First-principles data

| Formula | Space group | Method | Energy of formation [eV/atom] |
|---|---|---|---|
| WMo2B2 | Cmmm | DFT-r2SCAN | -0.37 |
| YHSe | P-6m2 | r2SCAN+D4 | -1.70 |